Calculated properties

In3Al3Sb2As4 [P3m1], -2% biaxial strain in the (11-20) plane / MACE-MPA-0 (machine-learned potential) / frequency of the lowest Γ-point optical mode (negative values denote imaginary frequencies) 27.54 cm^-1
P63/mmc NiAs(10-10) on F-43m GaSb(110) / r2SCAN+rVV10 (remark: this method failed a lab check: work of separation) / ideal work of separation (W_sep) 0.80 J m-2
Pt6Si5(001) [P2_1/m]/MgCl2(0001) [P-3m1] interface / r2SCAN+rVV10 / shortest distance across the interface 3.25 Å / interface dipole barrier 0.909 eV
La6Au2S [P21/c] / r2SCAN / Fermi-level DOS projected onto La 5d orbitals (per eV per La atom) 1.02 / Fermi-level DOS projected onto La 4f orbitals (per eV per La atom) 0.12 / Fermi-level DOS projected onto Au 5d orbitals (per eV per Au atom) 0.064 / Fermi-level DOS projected onto S 3p orbitals (per eV per S atom) 0.053
BaAu2SnS4 [C2221] / r2SCAN+rVV10 / electron m* (∥ a) 0.32 m0 / effective mass of electrons along the crystallographic c axis 0.39 m0 / electron effective mass along [010] 0.53 m0
Ti5Ir3 [P6_3/mcm] / r2SCAN / Fermi-level DOS projected onto Ti 3d orbitals (per eV per Ti atom) 1.31 / Fermi-level DOS projected onto Ir 5d orbitals (per eV per Ir atom) 0.23
Cs3AmF8 [I4/mmm] / r2SCAN / ΔEf -3.1 eV atom⁻¹
LaScIn [P4/nmm] / r2SCAN / elastic stiffness constant C11 75.4 GPa / elastic stiffness constant C12 25.4 GPa / elastic stiffness constant C13 47.4 GPa / elastic stiffness constant C33 65.8 GPa / elastic stiffness constant C44 11.3 GPa / elastic stiffness constant C66 43.7 GPa
Y2PdAl6Si4 [R-3m] / r2SCAN / maximum ρλ over the transport axes 86.1 ×10⁻¹⁶ Ω m²
Ba4CuZn3 [Pmm2] / r2SCAN / average Bader charge of Ba 0.98 e / average Bader charge of Cu -1.05 e / average Bader charge of Zn -0.95 e
TeOF2 [P2_1], interstitial O (O_{i}) / r2SCAN+rVV10 with HSE06 band edges (remark: further charges may be stable) / (0/2-) transition level above the valence band 2.36 eV / (0/2-) transition level below the conduction band 3.33 eV
CsPbVI6 [P1] / r2SCAN+U+rVV10 / energy above the ground-state hull 56 meV atom⁻¹ / ρ_calc 5.28 g/cm³ / SOC-corrected formation energy -0.832 eV atom⁻¹